Compound, Space group, Theory, Result
AlSeCl, P3m1, HSE06+D3, unit cell volume 80.01 Å³; number of atoms in the cell 3; volume per atom 26.67 Å³
KNaGeO3, "Pna2_1, #33", r²SCAN, unit cell volume (24 atoms) 349.4 Å³
Ag2POF5, Imm2, SevenNet-0 (machine-learned potential), unit cell volume 302.7 Å³; number of atoms in the cell 18
PSe, C2/m, r2SCAN+rVV10, unit cell volume (8 atoms) 201.0 Å³
Mg2CdTe3, Cc, GGA-PBEsol, unit cell volume 806.8 Å³; number of atoms in the cell 24
MgCuAs, P4/nmm, r²SCAN, unit cell volume (6 atoms) 98.34 Å³; volume per atom 16.39 Å³
Ru2TaGe (ruthenium tantalum germanide), "I4/mmm, #139", r²SCAN, unit cell volume (8 atoms) 117.8 Å³; volume per atom 14.73 Å³
MoSi2-type Hf2Cu, -, r²SCAN, unit cell volume (Z = 2) 111.2 Å³
C10H4F3NO2S, P21/c, HSE06+D3(BJ), unit cell volume (Z = 4) 957.2 Å³; volume per atom 11.40 Å³
CuSe (copper selenide), "P-3m1, #164", r²SCAN, unit cell volume 157.2 Å³; number of atoms in the cell 8; volume per atom 19.65 Å³
intermetallic Pd5Ag, "P4/mmm, #123", EAM (force field), unit cell volume (6 atoms) 90.43 Å³
AlGa5N6 (aluminum gallium nitride), "P31m, #157", GGA-PBEsol, unit cell volume (12 atoms) 134.6 Å³
SrN2 (strontium nitride), "I4/mmm, #139", r2SCAN+rVV10, unit cell volume 90.07 Å³; number of formula units Z 2
layered hexagonal ScN, -, GGA-PBE, unit cell volume 54.09 Å³; number of atoms in the cell 4
In3Ga3NPSb4, "Pmm2, #25", r²SCAN, unit cell volume 319.1 Å³; number of formula units Z 1
hexagonal diamond Si, P63/mmc, PET-OMAD-S (machine-learned potential), unit cell volume (4 atoms) 80.13 Å³; volume per atom 20.03 Å³
HfTiSn, P63/mmc, r²SCAN, unit cell volume 117.8 Å³; number of atoms in the cell 6
intermetallic Ca2Ag5Zn4, "Fmmm, #69", r²SCAN, unit cell volume 888.8 Å³; number of atoms in the cell 44
Hf3CN, "C2/m, #12", r²SCAN, unit cell volume (Z = 4) 287.0 Å³; volume per atom 14.35 Å³
intermetallic Pd5Hf, "Cmmm, #65", HSE, unit cell volume (Z = 2) 187.2 Å³
OsAsP, "P2/m, #10", r²SCAN, unit cell volume (6 atoms) 95.58 Å³
TaNbC2, P2/m, GGA-PBEsol, unit cell volume 43.92 Å³; number of formula units Z 1
Mg30NbVO32 (magnesium niobium vanadium oxide), "P4/mmm, #123", r2SCAN+U, unit cell volume 604.8 Å³; number of formula units Z 1
intermetallic Ca3Y, "Pm-3m, #221", PET-MAD-S 1.6 (machine-learned potential), unit cell volume (4 atoms) 160.5 Å³